Calculated properties

* Ba2Si5N8 [Pmn21], Si vacancy, site 2a at 0 0.6 0.47: r2SCAN with HSE06 band edges (remark: further charges may be stable) zero phonon line (electron capture at charge -1) 2.08 eV, relaxation energy (electron capture at charge -1) 1.08 eV, mean phonon energy (electron capture at charge -1) 93 meV, lower bound on the Huang Rhys factor (electron capture at charge -1) 11.5, classical barrier to nonradiative capture (electron capture at charge -1) 0.24 eV, emission peak if radiative (electron capture at charge -1) 1.01 eV
* cubic KY3F10, native F interstitial (F_i): r2SCAN with HSE06 band edges zero phonon line (electron capture at charge 0) 7.43 eV, relaxation energy (electron capture at charge 0) 2.17 eV, mean phonon energy (electron capture at charge 0) 42 meV, lower bound on the Huang Rhys factor (electron capture at charge 0) 52.3, classical barrier to nonradiative capture (electron capture at charge 0) 3.18 eV, emission peak if radiative (electron capture at charge 0) 5.26 eV
* beta-NaBH4 [P4_2/nmc], Na-site Ca (CaNa): r2SCAN with HSE06 band edges zero phonon line (hole capture at charge 0) 6.44 eV, relaxation energy (hole capture at charge 0) 0.56 eV, mean phonon energy (hole capture at charge 0) 109 meV, lower bound on the Huang Rhys factor (hole capture at charge 0) 5.1, classical barrier to nonradiative capture (hole capture at charge 0) 15.38 eV, emission peak if radiative (hole capture at charge 0) 5.88 eV
* c-Si, Ru interstitial defect (Ru_i): r2SCAN with HSE06 band edges zero phonon line (electron capture at charge +1) 0.88 eV, relaxation energy (electron capture at charge +1) 0.05 eV, emission peak if radiative (electron capture at charge +1) 0.82 eV, emission width at 300 K (electron capture at charge +1) 0.12 eV